Computed values

| Crystal | Space group | Functional | Remark | Electronic thermal conductivity by Wiedemann Franz at 300 K (PBEsol) [W/(m K)] | Bulk over shear modulus | Longitudinal sound speed [km/s] | Transverse sound speed [km/s] | Mean sound speed [km/s] | Debye temperature [K] | Minimum lattice thermal conductivity [W/(m K)] |
|---|---|---|---|---|---|---|---|---|---|---|
| Ti4AgAu | P4/mmm | r2SCAN | metallic, and in good metals electrons carry most of the heat | 17 | 2.45 | 5.05 | 2.60 | 2.91 | 336 | 0.86 |
| Sc4GeS2 | Cmcm | r2SCAN | metallic, and in good metals electrons carry most of the heat | 7.2 | 1.81 | 6.52 | 3.67 | 4.09 | 453 | 1.1 |